[DFT (r2SCAN)] La2ZrAu3Al4 [P-4m2, tetragonal] (remark: metallic, and in good metals electrons carry most of the heat): B/G = 2.57, longitudinal speed of sound = 4.20 km s⁻¹, transverse acoustic velocity = 2.13 km s⁻¹, average sound speed v_avg = 2.39 km s⁻¹, Θ_D = 255 K, theoretical minimum κ_L = 0.61 W m-1 K-1
[Meep, on r2SCAN+rVV10] ZrSnTe [I4/mmm, tetragonal]: wire-grid polarization extinction ratio (PER) at 365 nm = 30.3 dB, optical transmittance of the wire grid at a wavelength of 365 nm = 65 %
[DFT (r2SCAN)] TiVRu2 [P4/mmm]: formation energy per atom = -0.56 eV atom⁻¹
[DFT (r2SCAN)] Ba3SrRe2O9 [P6_3/m, hexagonal]: average phonon frequency = 279 1/cm, Debye characteristic temperature from the first moment of the phonon spectrum = 536 K, maximum phonon gap width Δω_max = 48 1/cm, zero-point energy (ZPE) = 51.9 meV/atom, isochoric specific heat capacity (298 K) = 0.306 J g⁻¹ K⁻¹
[DFT (r2SCAN)] CsSmO2 [P6_3/mmc, hexagonal], for T = 600 K: phonon frequency at which cumulative κ_lat reaches 50% of the total = 69 1/cm, phonon frequency at which cumulative κ_lat reaches 90% of the total = 148 1/cm
[DFT (r2SCAN)] a-Si–Al–O–N (22.2 at.% Si, 18.2 at.% Al, 35.8 at.% O and 23.9 at.% N) (remark: a learned potential made the glass): ε(0) = 7.955
[r2SCAN with spin–orbit coupling] ZrCl4 [P2/c], electrons: 600 K Seebeck coefficient when doped to 1e+18 carriers per cubic centimeter = -802 μV K⁻¹, 600 K Seebeck coefficient when doped to 1e+19 carriers per cubic centimeter = -603 μV K⁻¹, 600 K Seebeck coefficient when doped to 1e+20 carriers per cubic centimeter = -405 μV K⁻¹, 600 K Seebeck coefficient when doped to 1e+21 carriers per cubic centimeter = -208 μV K⁻¹
[r2SCAN+D4] Hg5Bi2 [R-3m, rhombohedral]: theoretical energy gap = 0.00 eV
[r2SCAN+rVV10] Ru (0001)/Mg2SiO4 (100) interface: vertical distance across the interface = 2.28 angstrom
[DFT (PBEsol)] Ba4Ca8Al3Pb [Cm, monoclinic]: formation energy per atom = -0.17 eV atom⁻¹
[DFT (r2SCAN)] ZnGeAs2 [Pna2_1, orthorhombic]: minimum optical phonon frequency ω_min at the Γ point (imaginary modes negative) = 56.83 1/cm
[DFT (r2SCAN)] ScNb3In2C2 [P3m1]: 5p-projected electron count per In site in the occupied bands = 2.2, centre of gravity of the occupied In 5p states with respect to the Fermi energy = -2.93 eV, 2p-projected electron count per C site in the occupied bands = 3.2, centre of gravity of the occupied C 2p states with respect to the Fermi energy = -4.07 eV
[WC] 1T-HfSe2 [P-3m1]: theoretical energy gap = 0.41 eV [observed: band gap = 1.13 eV (n-type)]
[r2SCAN+U+rVV10] CsNiBr3 [P6_3/mmc, hexagonal], for T = 300 K: phonon frequency at which cumulative κ_lat reaches 50% of the total = 43 1/cm, phonon frequency at which cumulative κ_lat reaches 90% of the total = 122 1/cm
[r2SCAN and r2SCAN+rVV10] SrGa2Te4 [I422, tetragonal]: highest polar LO phonon frequency = 221 1/cm
[DFT (r2SCAN)] SrCu12 [I4/mmm, tetragonal]: interband contribution to ε_2 at 0.5 eV = 122, interband contribution to ε_2 at 0.75 eV = 75, interband contribution to ε_2 at 1 eV = 45, interband contribution to ε_2 at 1.25 eV = 25, interband contribution to ε_2 at 1.5 eV = 12, interband contribution to ε_2 at 2 eV = 11